Simulation summary

Within DFT-HSE06, BeZn2CdTe4 (Pm) is found to have a mean distance from the Be site to its 4 nearest neighbours of 2.492 Å.